P63/mmc Pt2B(0001) on Cmcm SnSe(010)
functional: r²SCAN+rVV10
remark: this method failed a lab check: work of separation
work of separation per unit area: 1.55 J m-2

K₂SiF₆(110) [Fm-3m] with a CdS(110) [F-43m] overlayer
functional: r²SCAN+rVV10
work of separation per unit area: 0.33 J m-2
shortest nearest-neighbour distance across the interface: 2.49 angstrom
interface dipole potential: 0.70 eV

PrN(100) [Fm-3m] with a RbTmS₂(10-11) [R-3m] overlayer
functional: r²SCAN+rVV10
work of separation per unit area: 0.323 J m-2
shortest nearest-neighbour distance across the interface: 3.04 angstrom
interface dipole potential: -1.12 eV

BaNb₄O₆(001) [P4/mmm] with a RuAl(100) [Pm-3m] overlayer
functional: r²SCAN+rVV10
work of separation per unit area: 3.65 J m-2
shortest nearest-neighbour distance across the interface: 2.14 angstrom
contact potential difference Φ(RuAl) − Φ(BaNb₄O₆): 1.48 eV

Ga₂O₃(100) [C2/m] with a Cr₂AlC(10-10) [P6₃/mmc] overlayer
functional: r²SCAN+rVV10
remark: this method failed a lab check: work of separation
work of separation per unit area: 0.83 J m-2

CdO(100) [Fm-3m] with a ZrC(100) [Fm-3m] overlayer
functional: r²SCAN+rVV10
remark: this method failed a lab check: work of separation
work of separation per unit area: 2.70 J m-2

Te(10-10) [P3₁21] with a SiC(110) [F-43m] overlayer
functional: r²SCAN+rVV10
work of separation per unit area: 1.63 J m-2
shortest nearest-neighbour distance across the interface: 2.24 angstrom
interface dipole potential: 0.31 eV

Se(10-10) [P3₁21] with a MgI₂(0001) [P-3m1] overlayer
functional: r²SCAN+rVV10
work of separation per unit area: 0.173 J m-2
shortest nearest-neighbour distance across the interface: 3.70 angstrom
interface dipole potential: -0.129 eV

Bi(01-12) [R-3m] with a Mo₂N(001) [I4₁/amd] overlayer
functional: r²SCAN+rVV10
work of separation per unit area: 1.69 J m-2
shortest nearest-neighbour distance across the interface: 2.93 angstrom
contact potential difference Φ(Mo₂N) − Φ(Bi): -0.10 eV

MgO(100) [Fm-3m] with an InSe(0001) [R3m] overlayer
functional: r²SCAN+rVV10
work of separation per unit area: 0.291 J m-2
shortest nearest-neighbour distance across the interface: 3.21 angstrom
interface dipole potential: 0.286 eV

Sn(100) on MoC(10−11) (tungsten carbide structure)
functional: r²SCAN+rVV10
interface separation energy: 2.44 J m-2
min(W_sep, 2γ_metal): 1.19 J m-2
equilibrium contact angle: 0 °
interfacial separation: 2.21 angstrom

FeSi-type CoSi(001) covered by Ag(111)
functional: r²SCAN+rVV10
interface separation energy: 2.21 J m-2
min(W_sep, 2γ_metal): 2.21 J m-2
equilibrium contact angle: 38 °
interfacial separation: 2.12 angstrom

MgSe(100) [Fm-3m] with an InAs(100) [F-43m] overlayer
functional: r²SCAN+rVV10
work of separation per unit area: 0.39 J m-2
shortest nearest-neighbour distance across the interface: 2.82 angstrom
interface dipole potential: 0.58 eV

bilayer TiNI
functional: r²SCAN+rVV10
separation energy per unit area: 0.275 J m-2
shear stiffness per unit area: 16.2 GPa/nm
interlayer gap between outermost atomic planes: 3.253 angstrom

I4/mmm Ca4As2O(001) on F-43m HfPdSn(100)
functional: r²SCAN+rVV10
work of separation per unit area: 1.76 J m-2
shortest nearest-neighbour distance across the interface: 2.78 angstrom
interface dipole potential: -2.05 eV

Pnma Cs2S(001) on I-42m Cu2ZnGeSe4(001)
functional: r²SCAN+rVV10
work of separation per unit area: 0.660 J m-2
shortest nearest-neighbour distance across the interface: 2.18 angstrom
interface dipole potential: -2.28 eV

F-43m ZnS(110) on P63/mmc BN(0001)
functional: r²SCAN+rVV10
work of separation per unit area: 0.251 J m-2
shortest nearest-neighbour distance across the interface: 3.26 angstrom
interface dipole potential: 0.154 eV

P63/mmc Hf(0001) on Pbam PbZrO3(100)
functional: r²SCAN+rVV10
remark: this method failed a lab check: work of separation
work of separation per unit area: 1.34 J m-2

Pd₅B₂(100) [C2/c] with a HfW₂(110) [Fd-3m] overlayer
functional: r²SCAN+rVV10
work of separation per unit area: 4.84 J m-2
shortest nearest-neighbour distance across the interface: 2.22 angstrom
contact potential difference Φ(HfW₂) − Φ(Pd₅B₂): -1.16 eV

ScPt(111) [Pm-3m] with a Th(111) [Fm-3m] overlayer
functional: r²SCAN+rVV10
work of separation per unit area: 2.85 J m-2
shortest nearest-neighbour distance across the interface: 2.77 angstrom
contact potential difference Φ(Th) − Φ(ScPt): -0.75 eV

NdOBr(001) [P4/nmm] with a NaCl(100) [Fm-3m] overlayer
functional: r²SCAN+rVV10
work of separation per unit area: 0.332 J m-2
shortest nearest-neighbour distance across the interface: 2.91 angstrom
interface dipole potential: -0.342 eV

R3c BaB2O4(11-20) on P-3m1 Nd2O2Se(0001)
functional: r²SCAN+rVV10
work of separation per unit area: 0.74 J m-2
shortest nearest-neighbour distance across the interface: 2.44 angstrom
interface dipole potential: -1.68 eV

AlInAs₂(112) [P-4m2] [zincblende (110)] with an AlAs(110) [F-43m] overlayer
functional: r²SCAN+rVV10
work of separation per unit interface area: 1.78 J m-2
smallest atom-to-atom distance between the two slabs: 2.45 angstrom
interface dipole energy: 0.06 eV

Rh(111) [Fm-3m] with an YB₄(100) [P4/mbm] overlayer
functional: r²SCAN+rVV10
work of separation per unit area: 3.48 J m-2
shortest nearest-neighbour distance across the interface: 2.19 angstrom
contact potential difference Φ(YB₄) − Φ(Rh): -1.43 eV